Computed values

Q: What does SG4 give for La5YSc2O12 in P1?
A: The mixing enthalpy with respect to R-3 Y3ScO6 and R-3 La3ScO6 is 6.517 meV atom⁻¹.